Laboratory data

formula & method & Sommerfeld coefficient [mJ/(mol K²)] \\
\hline
CePd2In (below 0.6 K, in antiferromagnetic state) & experiment & 136.8 \\
YBa2Cu4O8 (normal state, above Tc) & experiment & 10.99 \\
Ba (bcc) & experiment & 2.7 \\
Am (approximate) & experiment & 2 \\
Fe (fit including spin-wave term) & experiment & 4.9 \\
PrAg2In (Fm-3m, Heusler) & experiment & 6480 \\
Ag & experiment & 0.6409 \\
Ga (orthorhombic) & experiment & 0.598 \\
Ta & experiment & 5.85 \\
V2Ga5 (P4/mbm, tetragonal) & experiment & 16.73 \\
Mo6S8 (Chevrel) & experiment & 28 \\
UBe13 (approximate, normal state just above Tc) & experiment & 994 \\